Simulation summary

melt-quenched amorphous O0.625Al0.25Hf0.125, B atom occupying an Al site, site average / hybrid DFT (HSE06) (remark: this method missed its lab check; a learned potential made the glass; only 2 of 6 sites gave a value) / vertical (Franck–Condon) +1 → 0 transition level above the VBM: 2.47 eV / vertical trap depth below the conduction band edge for q = +1 → 0: 3.39 eV
orthorhombic thallium silver vanadium selenide Tl2AgVSe4 in Fddd / r²SCAN+rVV10 / calculated Eg^dir: 1.16 eV / calculated electronic band gap Eg with SOC included: 1.08 eV
orthorhombic calcium nickel hydride CaNiH4 in Cmcm / DFT (r2SCAN) / mean atomic volume: 9 Å3/atom
SrMg2Cu2Ge2 in R-3m / DFT (r2SCAN) / NN Cu–Ge separation: 2.48 angstrom / NN Mg–Cu separation: 2.71 angstrom / NN Sr–Ge separation: 3.32 angstrom
delafossite AgFeO2 in R-3m, (11-20) surface, top layer AgFeO2, then AgFeO2 / r²SCAN+U / displacement of surface oxygen atoms away from the middle of the slab: -0.01 angstrom / displacement of surface iron atoms away from the middle of the slab: -0.21 angstrom / displacement of surface silver atoms away from the middle of the slab: -0.07 angstrom
tetragonal AuIn2AsTe2 in I-4m2 / DFT-PBEsol / lowest ω_opt(Γ) (< 0 if imaginary): 21.46 cm^-1
cubic (NH4)2HfBr6 in Fm-3m / rev-vdW-DF2 / net spin moment: 0.0 μB per atom
IO3 in P-1 / hybrid DFT (HSE06) / calculated band-gap energy: 3.5 eV
trigonal cesium nickel iridium oxide Cs2NiIrO6 in P-3m1 / r²SCAN+U shifted to the HSE06 gap / calculated E_onset − Eg: 0.08 eV / direct optical absorption onset E_onset at 10 μm⁻¹: 2.30 eV / coefficient of direct absorption for 589 nm light: 0.00 per μm / ideal solar conversion efficiency of a 0.5 micron thick PV cell without phonon-assisted absorption: 16.6 %
trigonal rubidium yttrium scandium sulfide Rb2YScS4 in P-3m1, (11-20) surface, 7.8-Å-thick slab / BEEF-vdW / VBM depth below vacuum: 4.6 eV
Ti4Mo3Zn in Pmmm / DFT (r2SCAN) / average Bader volume of Ti: 10.8 Å^3 / average Bader volume of Mo: 21.3 Å^3 / average Bader volume of Zn: 18.3 Å^3
monoclinic zinc nickel manganese oxide Zn3Ni2Mn4O12 in C2/c / hybrid DFT (HSE06) / magnitude of the largest Mn magnetic moment within atomic spheres: 3.33 Bohr magnetons / magnitude of the largest Ni magnetic moment within atomic spheres: 1.68 Bohr magnetons